Task: estimate the r2SCAN result for BeGeP2 in I-42d.
Answer: average partial charge on beryllium by Bader partitioning 1.60 e, average partial charge on germanium by Bader partitioning 0.75 e and average partial charge on phosphorus by Bader partitioning -1.17 e

Task: estimate the r²SCAN+rVV10 result for SrCeP2 in R-3m.
Answer: average partial charge on strontium by Bader partitioning 1.43 e, average partial charge on cerium by Bader partitioning 1.73 e and average partial charge on phosphorus by Bader partitioning -1.58 e

Task: estimate the r2SCAN result for Ga2Cu2Sc2La in R-3m.
Answer: average partial charge on lanthanum by Bader partitioning 1.50 e, average partial charge on scandium by Bader partitioning 1.38 e, average partial charge on copper by Bader partitioning -0.86 e and average partial charge on gallium by Bader partitioning -1.28 e

Q: What does r2SCAN give for Sr4Au2In5 in P2/m?
A: The average partial charge on strontium by Bader partitioning is 1.34 e, the average partial charge on gold by Bader partitioning is -1.14 e and the average partial charge on indium by Bader partitioning is -0.61 e.

Q: What does r²SCAN+rVV10 give for C21H17AsO in P21?
A: The average partial charge on carbon by Bader partitioning is -0.03 e, the average partial charge on hydrogen by Bader partitioning is 0.05 e, the average partial charge on arsenic by Bader partitioning is 0.91 e and the average partial charge on oxygen by Bader partitioning is -1.17 e.

Task: estimate the r²SCAN+rVV10 result for C14H8Br6 in P-1.
Answer: average partial charge on carbon by Bader partitioning -0.01 e, average partial charge on hydrogen by Bader partitioning 0.10 e and average partial charge on bromine by Bader partitioning -0.11 e

Q: What does r2SCAN give for In3Ba in Cmcm?
A: The average partial charge on barium by Bader partitioning is 1.17 e and the average partial charge on indium by Bader partitioning is -0.39 e.

Q: What does r2SCAN give for GaBaPO in P3m1?
A: The average partial charge on barium by Bader partitioning is 1.51 e, the average partial charge on gallium by Bader partitioning is 1.09 e, the average partial charge on phosphorus by Bader partitioning is -1.21 e and the average partial charge on oxygen by Bader partitioning is -1.39 e.

Task: estimate the r²SCAN+U result for PbTiO3-type VZnBi2O6.
Answer: average partial charge on bismuth by Bader partitioning 1.94 e, average partial charge on zinc by Bader partitioning 1.34 e, average partial charge on vanadium by Bader partitioning 2.12 e and average partial charge on oxygen by Bader partitioning -1.22 e

Q: What does r2SCAN give for AlFe3Ti2 in P4/mmm?
A: The average partial charge on titanium by Bader partitioning is 1.29 e, the average partial charge on iron by Bader partitioning is -1.43 e and the average partial charge on aluminum by Bader partitioning is 1.72 e.

Q: What does r²SCAN+rVV10 give for MoTa3S8 in Cm?
A: The average partial charge on tantalum by Bader partitioning is 1.87 e, the average partial charge on molybdenum by Bader partitioning is 1.31 e and the average partial charge on sulfur by Bader partitioning is -0.86 e.

Task: estimate the r2SCAN result for ordered Ta2Ga0.5Al0.5 in P4/mcc.
Answer: average partial charge on tantalum by Bader partitioning 0.41 e and average partial charge on gallium by Bader partitioning -1.20 e